* rock-salt ZrN (space group Fm-3m): AM05 unit cell volume (8 atoms) 94.20 Å³
* NdYLu₂O₆ (space group R32): DFT (PBEsol) cell volume (hexagonal axes) 411.3 Å³, number of atoms in the cell 30